Computed values

CaIn₇Sn in No. 8 by r2SCAN meta-GGA => mean atomic volume 26.9 Å³/atom